YSc2Ga2 [P4/mbm] / r2SCAN meta-GGA / Ga-site Vzz: 8.91 ×10²¹ V/m² / Ga quadrupolar asymmetry parameter ηQ: 0.55 / absolute value of eQV_zz/h at the gallium nucleus: 36.8 MHz / highest-frequency Ga NQR line: 19.3 MHz
HfRh5Zn2 [I4/mmm] / r2SCAN meta-GGA / ΔHf: -0.59 eV per atom